When C₅HBrClN₃S [P2₁/c] is calculated with r²SCAN+rVV10, the cell volume (48 atoms) is 716.6 Å³.
When Au₂BaP₄ [Fddd] is calculated with PET-OMAD-S (machine-learned potential), the volume of the unit cell is 1235 Å³, the number of atoms in the cell is 56 and the volume per atom is 22.05 Å³.